Simulation summary

- Br6 Ca3 Cl2 Pb1 (C2/m, no. 12): r²SCAN+rVV10 shifted to the HSE06 gap principal index of refraction at λ = 589 nm with vibration direction 24° from c 1.90, refractive index at 589 nm in a direction 20° from the a axis 1.95, nb(589 nm) 1.95
- B1 C4 K1 N4 (I41/a, no. 88): r²SCAN shifted to the HSE06 gap index of refraction at 589 nm for light polarized perpendicular to the c-axis 1.58, refractive index at 589 nm for light polarized along c 1.56
- KLiHfF6 (P-31c): r²SCAN shifted to the HSE06 gap index of refraction at 589 nm for light polarized perpendicular to the c-axis 1.42, refractive index at 589 nm for light polarized along c 1.41
- Bi4 Li1 Nb3 O14 (C2/c, no. 15): r²SCAN shifted to the HSE06 gap nb(589 nm) 2.40, refractive index at 589 nm in a direction 24° from the a axis 2.42, principal index of refraction at λ = 589 nm with vibration direction 36° from c 2.46
- Bi2 O7 Y2 (P21, no. 4): r²SCAN shifted to the HSE06 gap refractive index (589 nm, nearly ⊥ ab plane) 2.29, nb(589 nm) 2.32, refractive index at 589 nm in a direction 3° from the a axis 2.43
- As1 Cl3 (P212121, no. 19): r²SCAN+rVV10 shifted to the HSE06 gap refractive index na at 589 nm 1.84, nb(589 nm) 1.99, refractive index at 589 nm for light polarized along c 1.99
- Al1 Ge2 K1 O6 (C2/c, no. 15): r²SCAN shifted to the HSE06 gap refractive index at 589 nm in a direction 10° from the a axis 1.61, nb(589 nm) 1.62, refractive index (589 nm, nearly ⊥ ab plane) 1.63
- Al1 Ba1 Ir1 O6 (P312, no. 149): r²SCAN shifted to the HSE06 gap index of refraction at 589 nm for light polarized perpendicular to the c-axis 2.52, refractive index at 589 nm for light polarized along c 2.44
- H2 O5 Sr3 V2 (Immm, no. 71): r²SCAN shifted to the HSE06 gap refractive index na at 589 nm 2.12, nb(589 nm) 2.21, refractive index at 589 nm for light polarized along c 2.16
- Ag1 Br1 H1 (Fmmm, no. 69): r²SCAN+rVV10 shifted to the HSE06 gap refractive index na at 589 nm 1.99, nb(589 nm) 1.96, refractive index at 589 nm for light polarized along c 2.04
- H1 K3 Mo1 O1 S4 (Pmn21, no. 31): r²SCAN+rVV10 shifted to the HSE06 gap refractive index na at 589 nm 2.30, nb(589 nm) 2.28, refractive index at 589 nm for light polarized along c 2.07
- Ba1 N4 Pr1 Tc1 (P21/m, no. 11): r²SCAN shifted to the HSE06 gap nb(589 nm) 2.58, refractive index (589 nm, nearly ⊥ ab plane) 2.60, refractive index at 589 nm in a direction 3° from the a axis 2.72
- Cd1 Na2 Te2 (Ibam, no. 72): r²SCAN+rVV10 shifted to the HSE06 gap refractive index na at 589 nm 2.68, nb(589 nm) 2.68, refractive index at 589 nm for light polarized along c 2.79
- Cl6 Ge1 Pb1 Rb2 (P1, no. 1): r²SCAN shifted to the HSE06 gap+SOC refractive index at 589 nm in a direction 30° from the a axis 2.26, refractive index at 589 nm for light polarized at 44° to b 2.26, principal index of refraction at λ = 589 nm with vibration direction 45° from c 2.52
- Rb2Nd2PaS6 (C2/m): r²SCAN+rVV10 shifted to the HSE06 gap refractive index (589 nm, nearly ⊥ ab plane) 2.04, refractive index at 589 nm in a direction 4° from the a axis 2.45, nb(589 nm) 2.64
- C8H6Cl3NO (Pc, no. 7): r²SCAN+rVV10 shifted to the HSE06 gap refractive index at 589 nm in a direction 17° from the a axis 1.60, principal index of refraction at λ = 589 nm with vibration direction 29° from c 1.99, nb(589 nm) 2.00
- Ag1 H2 In1 O8 P2 (P21/c, no. 14): r²SCAN shifted to the HSE06 gap refractive index at 589 nm in a direction 40° from the a axis 1.67, nb(589 nm) 1.68, principal index of refraction at λ = 589 nm with vibration direction 45° from c 1.68
- MgSnTeO6 (P-31c): r²SCAN shifted to the HSE06 gap index of refraction at 589 nm for light polarized perpendicular to the c-axis 1.98, refractive index at 589 nm for light polarized along c 1.95
- Bi1 Br1 Mn1 S2 (C2/m, no. 12): r²SCAN shifted to the HSE06 gap principal index of refraction at λ = 589 nm with vibration direction 29° from c 2.80, refractive index at 589 nm in a direction 32° from the a axis 3.09, refractive index at 589 nm for light polarized at 7° to b 3.13
- RbNaCd2Br6 (R3): r²SCAN+rVV10 shifted to the HSE06 gap index of refraction at 589 nm for light polarized perpendicular to the c-axis 1.97, refractive index at 589 nm for light polarized along c 1.98
- Cs3 Ho2 Sc1 Te6 (C2/m, no. 12): r²SCAN+rVV10 shifted to the HSE06 gap index of refraction at 589 nm for light polarized perpendicular to the ab-plane 2.65, nb(589 nm) 2.91, refractive index na at 589 nm 2.91
- Cl7 Fe2 K2 (C2/m, no. 12): r²SCAN+U+rVV10 shifted to the HSE06 gap refractive index at 589 nm in a direction 9° from the a axis 0.00, nb(589 nm) 1.72, refractive index (589 nm, nearly ⊥ ab plane) 1.73
- zircon-type TbPO4: r²SCAN shifted to the HSE06 gap index of refraction at 589 nm for light polarized perpendicular to the c-axis 1.73, refractive index at 589 nm for light polarized along c 1.80; vs experiment: refractive index = 1.677 (at 589 nm, in the basal plane), refractive index = 1.866 (at 589 nm, along c)
- Cr1 Cs1 Gd1 S3 (Cmcm, no. 63): r²SCAN+rVV10 shifted to the HSE06 gap refractive index na at 589 nm 2.43, nb(589 nm) 2.16, refractive index at 589 nm for light polarized along c 2.56